DFT-r2SCAN predicts that TiFeCuSn (F-43m) has an electronic density of states at the Fermi level N(E_F) of 0.39 per eV per atom.
r2SCAN+rVV10 predicts that SiOF2 (Pbcm, no. 57) has a silicon 3p occupation number per atom of 0.8, a mean energy of the filled silicon 3p states measured from the valence band edge of -4.24 eV, an oxygen 2p occupation number per atom of 5.2, a mean energy of the filled oxygen 2p states measured from the valence band edge of -2.37 eV, a fluorine 2p occupation number per atom of 5.6 and a mean energy of the filled fluorine 2p states measured from the valence band edge of -3.04 eV.
DFT-PBEsol gives iridium replacing platinum in Ca2PtSi (R3m, no. 160) (substituted fraction x = 1/7) an energy of substitution of 0.74 eV.
DFT-HSE06 gives Ga3N2P (R32, no. 155) (same cell size and shape as Ga3N2As) a calculated smallest valence-to-conduction band gap at the same k-point of 2.929 eV and a hole effective mass m_h* harmonically averaged over directions of 1.744 m0.